First-principles data

DFT-r2SCAN run on Ga₂MgY₂ [P4/mbm, #127] finished: photon-energy span of the hyperbolic band = 0.00 eV, C* = 2, CIE 1976 lightness (L*) = 74, smallest principal plasma frequency ħω_p = 2.85 eV, localized surface plasmon resonance quality factor −ε1/ε2 at 800 nm = 0.22, optical reflectance for 800 nm light = 51 %
DFT-HSE06 run on K2CoO3 [Cmcm] finished: magnetization M = 0.00 Bohr magnetons per atom
r²SCAN+rVV10 run on Ca₄KAs₃ [P4/mmm, #123] (remark: without LO-TO splitting) finished: top zone-centre optical mode = 250 cm^-1
DFT-PBEsol run on W₂CsN₆ [Fd3̄m, #227] finished: electronic density of states near the Fermi level (within about 0.4 eV) = 0.990 states/eV per atom
PBE+U run on Mn₂Rb₂Ge₂O₇ [P3̄1m, #162] finished: maximum atom-resolved spin moment = 4.630 μ_B
DFT-r2SCAN run on Zn₄RbSbP₂ [R3̄m, #166] finished: volume per atom = 22.8 A^3/atom
VASP (PBE+U) run on Ca in a 900 nm thick Ga₂₁In₁₅N₃₆ layer doped to 1 × 10¹⁷ cm⁻³ finished: defect level above the VBM = 0.4558 eV, decimal logarithm of the dark-current density Jd = -25.7 A/cm²
DFT (LDA) run on wurtzite aluminium nitride [P6₃mc, #186], (112̄0) surface, 9.3 Å thin film finished: theoretical smallest direct gap = 3.100 eV; vs measured: bulk AlN (wurtzite, P63mc): band gap = 6.2 eV (300 K, direct)
DFT-PBEsol run on Cu₂ZnGe [Fm3̄m, #225] finished: volume per atom = 13.3 A^3/atom
r²SCAN+rVV10 with independent particles and HSE06's gap, at 589 nm run on ordered Ta₀.₅Nb₀.₅Cl₄ [C2, #5] finished: double refraction at 589 nm (if that is longer than the direct-gap wavelength) = 0.481, refractive index n at 589 nm (below the direct band gap) = 2.34
DFT (LDA) run on TiNbMoAl [F-43m], on the lattice of TiNbMoRu (remark: doubtful) finished: electronic density of states near the Fermi level (within about 0.2 eV) = 0.361 states/eV per atom
DFT-PBEsol run on Pt₂RhIr [P3m1, #156], lattice parameters set to IrRhAl₂ values finished: resistivity ρ at 300 K = 20.9 μΩ-cm